Simulation summary

| Formula | Theory | d_min (film–substrate) [angstrom] | Interface dipole potential step ΔV [eV] |
|---|---|---|---|
| Ag2F(01-11) grown on InSb(110) | r²SCAN+rVV10 | 2.12 | 0.56 |